Calculations on Al5PAs4 (space group R3m) with DFT-PBE yield a volume of the unit cell (hexagonal axes, 30 atoms) of 689.4 Å³ and a volume per atom of 22.98 Å³. Calculations on OsTl2 (space group Fddd) with DFT-PBEsol yield a unit cell volume of 566.7 Å³, a number of formula units Z of 8 and a volume per atom of 23.61 Å³. With PET-OMat-S (machine-learned potential), we obtain for the Sr-Sc-Pt-Ga compound SrScPt2Ga2 (space group P-3m1) a unit cell volume of 126.3 Å³ and a number of formula units Z of 1. Calculations on Na2Si5O11 (space group Cmc21) with DFT (r2SCAN) yield a cell volume of 1015 Å³, a number of atoms in the cell of 72 and a volume per atom of 14.10 Å³.